Computed values

r2SCAN run on Sr2BiAlS5 [Cmc21], at 600 K finished: frequency below which phonons contribute 50% of κL = 39 cm-1, frequency below which phonons contribute 90% of κL = 234 cm-1
PBE0@PBE run on Zr3HfY4O14 [R-3m], biaxial ε∥ = -1.5%, (0001) plane finished: computed minimum direct band gap = 5.368 eV
r2SCAN run on PtRhNb2 [I4/mmm] finished: 4d-projected local density of states at the Fermi level per eV per niobium atom = 0.96, 4d-projected local density of states at the Fermi level per eV per rhodium atom = 0.40, 5d-projected local density of states at the Fermi level per eV per platinum atom = 0.21
r²SCANh run on AlIn2P2As [P3m1], biaxial ε∥ = -1.6%, (0001) plane finished: computed minimum direct band gap = 1.565 eV
r2SCAN run on Ta4Ga2N [Pbam] finished: ε1 at 633 nm = 5.9, imaginary part of the dielectric function at 633 nm = 22
r2SCAN run on Co3FeGe [Cmcm], (010) surface, film 14.1 angstroms in thickness finished: computed electronic band gap = 0.00 eV
r2SCAN run on Au4MgCa3 [P4/mmm] finished: maximum ρλ over the transport axes = 11.4 ×10⁻¹⁶ Ω m²
PBEsol run on Ba6SiGeO2 [I-42m], -3% strain applied along the [110] axis finished: computed electronic band gap = 0.00 eV